First-principles data

SrNi4O8 in R-3m, start: r²SCAN+U by G0W0@r²SCAN+U => splitting of the conduction edge between the spins by G0W0 from r2SCAN+U 0.00 eV, splitting of the valence edge between the spins by G0W0 from r2SCAN+U 0.00 eV